Simulation summary

1. SnGe2C3Si2 in P1, biaxially strained by -1.2% in the (001) plane: HSE06 longest distance from Si to its first shell of neighbours 1.961 Å, strain normal to the (001) plane 0.916 %